Calculated properties

* tetragonal Pd₄Mg (I4/m): r2SCAN mean interband ε2 from 800 to 2500 nm 51
* rhombohedral Ag₂Pt₇Y₃ (R3̄m): r2SCAN mean interband ε2 from 800 to 2500 nm 48
* tetragonal IrRhLaSi₂ (I4̄m2): r2SCAN mean interband ε2 from 800 to 2500 nm 25